Computed values

Task: estimate the r2SCAN+rVV10 result for BeHfTe (No. 129).
Answer: unit cell volume 128.2 Å³ and number of formula units Z 2

Task: estimate the r2SCAN+rVV10 result for Cs3IBr2 (No. 164).
Answer: volume of the unit cell (6 atoms) 300.1 Å³

Task: estimate the r2SCAN result for Zr3TaRu4B8 (No. 6).
Answer: unit cell volume (16 atoms) 180.0 Å³ and volume per atom 11.25 Å³

Task: estimate the r2SCAN+rVV10 result for AgAsSe (No. 62).
Answer: cell volume 301.1 Å³, number of atoms in the cell 12 and volume per atom 25.09 Å³

Task: estimate the PBEsol result for Ca4Zn2N2BiSb (Pm).
Answer: volume of the conventional unit cell (Z = 1) 216.2 Å³ and volume per atom 21.62 Å³

Task: estimate the r2SCAN result for Zr3SiO8 (Pmmm).
Answer: cell volume V 123.2 Å³ and number of formula units Z 1

Q: What does r2SCAN give for B-V2O5 (No. 15)?
A: The cell volume is 285.6 Å³, the number of formula units Z is 4 and the volume per atom is 10.20 Å³.

Q: What does r2SCAN give for B2 ScAu?
A: The cell volume V is 38.80 Å³ and the number of formula units Z is 1.

Task: estimate the r2SCAN result for BaZnCl4 (No. 60).
Answer: cell volume V 688.3 Å³ and number of formula units Z 4

Q: What does r2SCAN give for ReOF2 (No. 9)?
A: The unit cell volume (Z = 4) is 214.7 Å³.

Q: What does r2SCAN give for HfSnO4 (No. 59)?
A: The volume of the unit cell is 135.3 Å³ and the number of atoms in the cell is 12.

Task: estimate the PET-OMat-S (machine-learned potential) result for Ta3AsP2 (No. 187).
Answer: unit-cell volume 98.69 Å³ and number of formula units Z 1

Q: What does r2SCAN give for MnFe4S7 (No. 5)?
A: The conventional cell volume is 509.0 Å³ and the number of atoms in the cell is 24.

Task: estimate the r2SCAN result for Mg2Zn3S3Te2 (No. 160).
Answer: cell volume V (hexagonal axes, 30 atoms) 732.5 Å³

Task: estimate the PBEsol result for SrCaCo4Ga3B (No. 5).
Answer: conventional cell volume 322.3 Å³ and number of atoms in the cell 20

Task: estimate the PET-MAD-S 1.6+D3(BJ) (machine-learned potential) result for ordered AlSb0.75P0.25 (No. 215).
Answer: unit cell volume (8 atoms) 212.9 Å³